Calculated properties

## amorphous Al60Si22Ti18 oxide
r2SCAN+rVV10 results
remark: a learned potential made the glass; this method failed its lab check; its conductivities tend to be low
Allen-Feldman thermal conductivity at 300 K: 1.19 W/(m K)
thermal diffusivity at 300 K: 0.522 mm²/s

## amorphous Hf–Ti–O (17.7 at.% Hf, 15.7 at.% Ti and 66.7 at.% O)
r2SCAN+rVV10 results
remark: a learned potential made the glass; this method failed its lab check; its conductivities tend to be low
Allen-Feldman thermal conductivity at 300 K: 0.911 W/(m K)
thermal diffusivity at 300 K: 0.348 mm²/s

## amorphous Al–P–Si–O (21.6 at.% Al, 8.9 at.% P, 5 at.% Si and 64.5 at.% O)
r2SCAN+rVV10 results
remark: a learned potential made the glass; this method failed its lab check; its conductivities tend to be low
Allen-Feldman thermal conductivity at 300 K: 0.988 W/(m K)
thermal diffusivity at 300 K: 0.481 mm²/s

## amorphous Hf–Y–Zr–Mg–O (21.1 at.% Hf, 5.6 at.% Y, 5.6 at.% Zr, 2.8 at.% Mg and 64.8 at.% O)
r2SCAN+rVV10 results
remark: a learned potential made the glass; this method failed its lab check; its conductivities tend to be low
Allen-Feldman thermal conductivity at 300 K: 0.875 W/(m K)
thermal diffusivity at 300 K: 0.343 mm²/s

## amorphous Ta–Lu–Al–O (17.8 at.% Ta, 11.5 at.% Lu, 3.6 at.% Al and 67.1 at.% O)
r2SCAN+rVV10 results
remark: a learned potential made the glass; this method failed its lab check; its conductivities tend to be low
Allen-Feldman thermal conductivity at 300 K: 0.713 W/(m K)
thermal diffusivity at 300 K: 0.302 mm²/s

## amorphous Ti–Si–La–O (21.5 at.% Ti, 8.2 at.% Si, 4.4 at.% La and 65.9 at.% O)
r2SCAN+rVV10 results
remark: a learned potential made the glass; this method failed its lab check; its conductivities tend to be low
Allen-Feldman thermal conductivity at 300 K: 0.916 W/(m K)
thermal diffusivity at 300 K: 0.392 mm²/s

## amorphous Ta–Y–O (16.7 at.% Ta, 16.7 at.% Y and 66.7 at.% O)
r2SCAN+rVV10 results
remark: a learned potential made the glass; this method failed its lab check; its conductivities tend to be low
Allen-Feldman thermal conductivity at 300 K: 0.776 W/(m K)
thermal diffusivity at 300 K: 0.330 mm²/s

## amorphous Si–Sr–O–N (32.1 at.% Si, 7.5 at.% Sr, 37.4 at.% O and 22.9 at.% N)
r2SCAN+rVV10 results
remark: a learned potential made the glass; this method failed its lab check; its conductivities tend to be low
Allen-Feldman thermal conductivity at 300 K: 0.849 W/(m K)
thermal diffusivity at 300 K: 0.448 mm²/s

## amorphous Y–Zr–Lu–Ti–O (19 at.% Y, 10.8 at.% Zr, 4.5 at.% Lu, 3 at.% Ti and 62.8 at.% O)
r2SCAN+rVV10 results
remark: a learned potential made the glass; this method failed its lab check; its conductivities tend to be low
Allen-Feldman thermal conductivity at 300 K: 0.908 W/(m K)
thermal diffusivity at 300 K: 0.376 mm²/s

## amorphous In64Ga36 oxide
r2SCAN+rVV10 results
remark: a learned potential made the glass; this method failed its lab check; its conductivities tend to be low
Allen-Feldman thermal conductivity at 300 K: 0.806 W/(m K)
thermal diffusivity at 300 K: 0.318 mm²/s

## amorphous GaAsSe (atomic ratio Ga:As:Se = 19:36:45)
r2SCAN+rVV10 results
remark: a learned potential made the glass; this method failed its lab check; its conductivities tend to be low
Allen-Feldman thermal conductivity at 300 K: 0.178 W/(m K)
thermal diffusivity at 300 K: 0.122 mm²/s

## amorphous Sb22Ge8S70
r2SCAN+rVV10 results
remark: a learned potential made the glass; this method failed its lab check; its conductivities tend to be low
Allen-Feldman thermal conductivity at 300 K: 0.173 W/(m K)
thermal diffusivity at 300 K: 0.127 mm²/s